Computed values

r²SCAN gives Y(TeO3)Cl (Pnma) a main component Vzz of the EFG tensor at Y of -8.84 ×10²¹ V/m², a (Vxx − Vyy)/Vzz at the Y site of 0.37, a main component Vzz of the EFG tensor at Te of -46.6 ×10²¹ V/m², a (Vxx − Vyy)/Vzz at the Te site of 0.29, a main component Vzz of the EFG tensor at Cl of 4.33 ×10²¹ V/m² and a (Vxx − Vyy)/Vzz at the Cl site of 0.13.
r2SCAN+rVV10 predicts that alpha-UO2(OH)2 has a main component Vzz of the EFG tensor at U of 98.5 ×10²¹ V/m², a (Vxx − Vyy)/Vzz at the U site of 0.11, a main component Vzz of the EFG tensor at H of 3.46 ×10²¹ V/m², a (Vxx − Vyy)/Vzz at the H site of 0.02, a magnitude of e²qQ/h at the H site of 0.239 MHz and a highest nuclear quadrupole resonance frequency of hydrogen of 0.181 MHz.
r2SCAN+rVV10 predicts that Ba4NiRh2Zn (P-6m2) has a main component Vzz of the EFG tensor at Ni of -4.77 ×10²¹ V/m², a (Vxx − Vyy)/Vzz at the Ni site of 0.00, a magnitude of e²qQ/h at the Ni site of 18.7 MHz, a highest nuclear quadrupole resonance frequency of nickel of 9.34 MHz, a main component Vzz of the EFG tensor at Zn of 8.27 ×10²¹ V/m² and a (Vxx − Vyy)/Vzz at the Zn site of 0.00.
r²SCAN gives ordered Rb1.5Li0.5CdH4 (P-3m1) a main component Vzz of the EFG tensor at Li of -0.021 ×10²¹ V/m², a (Vxx − Vyy)/Vzz at the Li site of 0.00, a magnitude of e²qQ/h at the Li site of 0.021 MHz, a highest nuclear quadrupole resonance frequency of lithium of 0.010 MHz, a main component Vzz of the EFG tensor at Cd of -8.45 ×10²¹ V/m² and a (Vxx − Vyy)/Vzz at the Cd site of 0.00.